Computed values

| crystal | symmetry | method | result |
|---|---|---|---|
| orthorhombic Zr2I5Br | Amm2, no. 38 | rVV10 | unit cell volume 592.8 Å³; number of formula units Z 2 |
| BeAg2VSe4 | I-4 | MACE-MPA-0 (machine-learned potential) | unit cell volume (16 atoms) 378.1 Å³ |
| orthorhombic Ag4Ba | Fmmm, no. 69 | r²SCAN | unit cell volume 499.2 Å³; number of atoms in the cell 20 |
| hexagonal SnInZr4N2 | P-6m2, no. 187 | GGA-PBEsol | unit cell volume 135.5 Å³; number of atoms in the cell 8 |
| trigonal NaPSeTe | P3m1, no. 156 | PBE+D3 | unit cell volume (4 atoms) 126.9 Å³; volume per atom 31.72 Å³ |
| HfNb2C3 | P-3m1 | r²SCAN | unit cell volume (Z = 1) 69.84 Å³ |
| ScAgSn | P-6m2 | AM05 | unit cell volume (Z = 1) 61.19 Å³; volume per atom 20.40 Å³ |
| SrBaHf2O6 | Fm-3m | MACE-MPA-0 (machine-learned potential) | unit cell volume 581.5 Å³; number of atoms in the cell 40; volume per atom 14.54 Å³ |
| rhombohedral ordered Ge0.75Si0.25 | R3m, no. 160 | HSE12 | unit cell volume (hexagonal axes, 12 atoms) 263.2 Å³; volume per atom 21.93 Å³ |
| Mg6NiPtPd4 | I4/mmm | r²SCAN | unit cell volume (24 atoms) 367.9 Å³ |
| monoclinic ordered Y2Te0.5S0.5Se2 | Cm, no. 8 | r²SCAN | unit cell volume 587.0 Å³; number of atoms in the cell 20 |
| monoclinic ZrInCsF6 | C2, no. 5 | PET-MAD-S 1.6 (machine-learned potential) | unit cell volume 417.9 Å³; number of formula units Z 2 |
| cubic Ga4As3P | P-43m, no. 215 | GGA-PBEsol | unit cell volume 175.9 Å³; number of formula units Z 1 |
| diamond cubic Si | Fd-3m, no. 227 | LDA | unit cell volume (8 atoms) 156.5 Å³ |
| orthorhombic InGaAsBi | Pmm2, no. 25 | GGA-PBEsol | unit cell volume (Z = 1) 119.3 Å³ |
| cubic AlAg3 | Fm-3m, no. 225 | MACE-MPA-0 (machine-learned potential) | unit cell volume 273.8 Å³; number of atoms in the cell 16 |
| rhombohedral ordered Sc0.5In0.5N | R-3m, no. 166 | LDA | unit cell volume (hexagonal axes) 139.9 Å³; number of atoms in the cell 12 |
| monoclinic Be7Cd24CaO32 | Cm, no. 8 | HSE | unit cell volume (Z = 2) 1734 Å³ |
| monoclinic Tl5LiBr6 | C2/m, no. 12 | r2SCAN+rVV10 | unit cell volume (24 atoms) 783.6 Å³ |
| trigonal ordered BaZr0.5Ti0.5S3 | P-3m1, no. 164 | GGA-PBEsol | unit cell volume (10 atoms) 232.6 Å³ |
| monoclinic Y2Ca3SiS4 | C2/m, no. 12 | r²SCAN | unit cell volume 470.0 Å³; number of formula units Z 2 |
| monoclinic Rh2Ca5 | C2/m, no. 12 | r²SCAN | unit cell volume (Z = 4) 804.4 Å³; volume per atom 28.73 Å³ |
| cubic GaLa3O | Pm-3m, no. 221 | LDA | unit cell volume 117.3 Å³; number of atoms in the cell 5; volume per atom 23.47 Å³ |
| tetragonal AuPtBaGe2 | I-4m2, no. 119 | optPBE-vdW | unit cell volume (10 atoms) 233.3 Å³; volume per atom 23.33 Å³ |